Calculated properties

SrPtAl2 (Cmcm) by PBEsol → formation energy -0.8 eV per atom
LaRe3B2 (P6/mmm) by PBE → formation energy -0.1 eV per atom
H$_2$O$_4$RbTa (Ama2) by r²SCAN → formation energy -2.1 eV per atom
Au$_2$CdRb$_2$ (C2/c) by r²SCAN → formation energy -0.3 eV per atom
willemite-II N$_4$Si$_3$ (I$\bar{4}$3d) by PBEsol → formation energy -1.2 eV per atom; vs measured: N4Si3 (β, P63): formation enthalpy = -852 kJ/mol, or -1.261 eV/atom
Mn$_3$NiY$_2$ (R$\bar{3}$m) by r²SCAN → formation energy -0.1 eV per atom
Al$_2$Ga$_9$InS$_9$Se$_3$ (P31m) by MACE-MPA-0+D3(BJ) (machine-learned potential) → formation energy -0.7 eV per atom
fluorite-type BaCl$_2$ by r²SCAN → formation energy -3.0 eV per atom; vs measured: BaCl2 (Pnma): formation enthalpy = -855 kJ/mol (298 K)
CuRuTi$_2$ (P4mm) by LDA (remark: doubtful: it includes the strain energy of another functional's geometry) → formation energy -0.2 eV per atom
Cu$_2$O$_5$Sr$_2$ (Pmmm) by r²SCAN → formation energy -1.7 eV per atom
CsTlF2 (R-3m) by HSE06 → formation energy -2.2 eV per atom
B$_3$Fe$_2$Ni (P2$_1$/m) by r²SCAN → formation energy -0.2 eV per atom
CsCd4As3 (P-43m) by r²SCAN → formation energy -0.2 eV per atom
Li2ZnV3O8 (R3) by r²SCAN+U → formation energy -2.4 eV per atom
In$_2$Pt$_2$Sn (P6$_3$/mmc) by LDA → formation energy -0.5 eV per atom
MgPd$_3$ (I4/mmm) by PBE → formation energy -0.5 eV per atom
BaHgO$_2$ (P6$_3$/mmc) by r²SCAN → formation energy -1.7 eV per atom
OsTc (P$\bar{6}$m2) by r²SCAN → formation energy -0.1 eV per atom
AlPS$_4$ (P222) by optB86b-vdW → formation energy -0.6 eV per atom
Al$_2$Sb$_4$SiZn (I$\bar{4}$2m) by HSE06+D3 → formation energy -0.1 eV per atom
AlLa (Pm$\bar{3}$m) by r²SCAN → formation energy -0.4 eV per atom
rutile O$_2$W (P4$_2$/mnm) by r²SCAN → formation energy -2.0 eV per atom; vs measured: O2W (P21/c): formation enthalpy = -590 kJ/mol, or -2.04 eV/atom (298 K)
Cs6OSe2 (P-3m1) by HSE06+D3 → formation energy -1.2 eV per atom
C$_2$MoTi (P6$_3$/mmc) by r²SCAN → formation energy -0.6 eV per atom
C$_2$Hg$_2$NbTi$_3$ (P3m1) by r²SCAN → formation energy -0.6 eV per atom
Cu$_2$HfS$_4$Tl$_2$ (C2/m) by r²SCAN → formation energy -0.9 eV per atom
CuBe2CrO4 (R-3m) by r²SCAN+U → formation energy -2.4 eV per atom
NbCu2Ir (P4/mmm) by PBEsol → formation energy 0.0 eV per atom
Cd$_3$S$_2$Se (I$\bar{4}$m2) by PBEsol → formation energy -0.6 eV per atom
melilite-type MgO$_7$Si$_2$Sr$_2$ by r²SCAN → formation energy -3.2 eV per atom; vs measured: formation enthalpy = -921.74 kcal/mol (298 K)
CoNiO$_2$ (R$\bar{3}$m) by HSE06 → formation energy -1.5 eV per atom
Al$_3$La$_2$Ni$_{12}$Zn$_2$ (R32) by r²SCAN → formation energy -0.4 eV per atom